First-principles data

formula	symmetry	method	remark	result
AgZn2GaS4	I-42m	r²SCAN+rVV10	-	unit cell volume (Z = 2) 324.0 Å³; volume per atom 20.25 Å³
CaPd4In2	P42/mnm	r2SCAN	-	cell volume V 270.9 Å³; number of formula units Z 2; volume per atom 19.35 Å³
ordered PtSe₀.₂₅S₀.₇₅	P2, no. 3	r2SCAN	-	unit cell volume (16 atoms) 285.8 Å³
MgIrCuGa	F4̄3m, no. 216	HSE06	-	unit cell volume (Z = 4) 226.8 Å³; volume per atom 14.18 Å³
AgAlSiTe₃Se	P1, no. 1	r2SCAN	-	cell volume 207.3 Å³; number of atoms in the cell 7
Nb₃MoWAl	Cm, no. 8	PBEsol	-	unit-cell volume (12 atoms) 198.5 Å³; volume per atom 16.54 Å³
RbCrS₂	R3̄m, no. 166	r2SCAN	-	volume of the unit cell (hexagonal axes) 259.4 Å³; number of formula units Z 3
Ca₅CAs₂	P2₁/m, no. 11	r2SCAN	-	volume of the conventional unit cell (64 atoms) 1651 Å³
Mg₂MnWO₆	R3, no. 146	HSE06	-	cell volume (hexagonal axes, Z = 3) 326.1 Å³; volume per atom 10.87 Å³
NbVB₂	I4₁md, no. 109	HSE06	-	volume of the conventional unit cell (Z = 4) 161.7 Å³
FeO4	C2/c	r²SCAN+rVV10	-	unit cell volume (Z = 4) 246.5 Å³
CuAu-ordered InGaP2	P-4m2	PBEsol	-	volume of the unit cell 90.65 Å³; number of formula units Z 1; volume per atom 22.66 Å³
MgAu	R-3m	MACE-MPA-0 (machine-learned potential)	-	volume of the conventional unit cell (hexagonal axes, 6 atoms) 108.0 Å³
Ta₄Se₃S₃	Pm, no. 6	HSE06	-	unit cell volume 188.4 Å³; number of formula units Z 1
ordered Ge₀.₅Si₀.₅O₂	P2₁, no. 4	PBEsol	-	conventional cell volume (12 atoms) 177.2 Å³
LiSO3Cl	C2/m	r²SCAN+rVV10	-	unit cell volume (Z = 4) 384.0 Å³
Sc₃In₂N₅	I4/mmm, no. 139	PBEsol	-	unit cell volume 235.8 Å³; number of formula units Z 2; volume per atom 11.79 Å³
ZnSc₆N₄	I4/mmm, no. 139	r2SCAN	-	conventional cell volume (Z = 2) 301.0 Å³; volume per atom 13.68 Å³
Sr2PdPtGe6	Amm2	SevenNet-l3i5 (machine-learned potential)	-	conventional cell volume (20 atoms) 426.8 Å³
iron(II) chloride	P4₂/mnm, no. 136	PBE	not the ground state	cell volume V (Z = 2) 126.5 Å³
SrSc₂MgAu₄	R3̄m, no. 166	r2SCAN	-	unit cell volume (hexagonal axes) 525.4 Å³; number of atoms in the cell 24
C15 ZrMo₂	Fd3̄m, no. 227	r2SCAN	-	unit cell volume (24 atoms) 438.5 Å³; volume per atom 18.27 Å³
PtAg3	C2/m	PBEsol	-	unit cell volume 128.8 Å³; number of formula units Z 2
K₂Na₂SSe	P4mm, no. 99	HSE06	-	unit-cell volume 165.1 Å³; number of formula units Z 1
Hf2SnSe6	P-3m1	HSE06+D3(BJ)	-	unit cell volume 216.4 Å³; number of atoms in the cell 9; volume per atom 24.04 Å³
CsCl-type ruthenium monosilicide	Pm3̄m, no. 221	PW91	-	volume of the conventional unit cell 25.75 Å³; number of formula units Z 1; volume per atom 12.88 Å³
ST12 silicon	-	PBEsol	-	cell volume 213.8 Å³; number of atoms in the cell 12
yttrium trifluoride	P6₃/mmc, no. 194	r2SCAN	-	conventional cell volume 92.32 Å³; number of formula units Z 2
In₅CPN₃	Cm, no. 8	PBEsol	doubtful: the cells may differ in a second way, such as a distortion that only some of them made, so their differences needn't come from the stated change	volume of the unit cell (Z = 2) 303.4 Å³
ZrCrCu₆	Pmm2, no. 25	MACE-MPA-0 (machine-learned potential)	-	cell volume (8 atoms) 109.8 Å³
Ca2ScUO6	P21/c	r²SCAN+U	-	conventional cell volume 266.4 Å³; number of atoms in the cell 20
VSn	I4/mmm	LAK	-	volume of the unit cell 159.6 Å³; number of atoms in the cell 8